{"compound": "orthorhombic ordered Si0.125Ge0.875", "space_group": "Amm2, orthorhombic", "method": "GFN1-xTB (tight binding)", "volume of the unit cell (16 atoms) [Å³]": 384.7}
{"compound": "cubic TiIrCuGa", "space_group": "F-43m, cubic", "method": "MACE-MPA-0 (machine-learned potential)", "volume of the unit cell (Z = 4) [Å³]": 228.9}
{"compound": "cubic Mg4Rh7As6", "space_group": "Im-3m, cubic", "method": "revTPSS", "volume of the unit cell (34 atoms) [Å³]": 522.6}
{"compound": "tetragonal CsRbCl2", "space_group": "P4/mmm, tetragonal", "method": "DFT-LDA", "volume of the unit cell [Å³]": 117.6, "number of formula units Z": 1, "volume per atom [Å³]": 29.40}